DFT results

Formula & Space group & Case & Method & Remark & Result \\
\hline
α-Al$_2$O$_3$ & R-3c & H$_\text{i}$–O$_\text{i}$ pair & hybrid DFT (HSE06) & the host may rearrange around H_i–O_i(+3) & trap level E$_t$ − E$_v$ (+2/+3) 0.05 eV; trap depth E$_c$ − E$_t$ (+2/+3) 8.06 eV \\
Sn$_4$CuNi$_3$Y$_2$ & P-4m2 & - & DFT (r2SCAN) & - & resistivity × MFP, worst axis 18.9 ×10⁻¹⁶ Ω m² \\
C$_{22}$H$_{20}$CoN$_6$O$_{10}$ & P-1 & - & r2SCAN+rVV10 & - & cobalt site moment 2.59 μB \\
ordered In$_{0.25}$Al$_{0.75}$As & P-43m & v$_\text{Al}$ defect, in the growth that favours it most & r2SCAN with HSE06 band edges & - & formation energy at the VBM for charge state +3 1.73 eV; formation energy at the VBM for charge state +2 2.21 eV; formation energy at the VBM for charge state +1 2.44 eV; formation energy at the VBM for charge state 0 3.32 eV; formation energy at the VBM for charge state -1 3.76 eV; formation energy at the VBM for charge state -2 4.74 eV \\
Mg4ZnS3Se2 & R3m & +1% biaxial strain in the (0001) plane & DFT (r2SCAN) & - & lowest optical phonon frequency at Γ (imaginary shown as negative) 38.58 1/cm; relative permittivity ε$_r$ (electronic contribution, averaged over directions) 4.321; static refractive index n(0) averaged over directions 2.079; extraordinary minus ordinary refractive index -0.049 \\
RbNaMgO2 & C2/c & - & DFT (r2SCAN) & - & energy above the hull (EAH) 0.0 meV atom⁻¹; energy of cohesion 3.77 eV atom⁻¹; D$_{calc}$ 3.46 g/cc \\
Tl$_2$GeBr$_3$Cl$_2$I & Cm & on the lattice of Cs2GeBr3Cl2I & hybrid DFT (HSE06) & - & computed electronic band gap 1.8 eV \\
Sn$_2$AuNiPd$_4$ & Pmmm & on the lattice of Pd4NiCuSn2 & DFT (LDA) & - & electronic DOS in a window of about ±0.2 eV centered on the Fermi energy 0.405 states/eV per atom \\
TiZr$_3$Ba$_4$O$_{12}$ & I4mm & v$_\text{O}$ defect, site 2a at 0 0 -0.0 & r2SCAN with HSE06 band edges & further charges may be stable; By its imaginary polar vibration the perfect crystal would distort at 0 K, and these numbers are for the undistorted form & trap level E$_t$ − E$_v$ (+1/+2) 3.80 eV; trap depth E$_c$ − E$_t$ (+1/+2) 0.35 eV \\
V$_2$MgO$_5$ & Cmcm & - & r2SCAN+U & - & E$_{form}$ -2.6 eV atom⁻¹ \\
NiZrP & P6$_3$/mmc & - & DFT (r2SCAN) & - & CIELAB lightness 71; a* (CIELAB colour) 0.00; CIELAB b* 3; CIELAB chroma 3 \\
CaNb$_2$O$_6$ (100) with an InN (10-10) overlayer & - & - & r2SCAN+rVV10 with HSE06 band edges & - & valence-band edge of the film above that of the substrate 1.79 eV; conduction-band edge of the film above that of the substrate -2.81 eV \\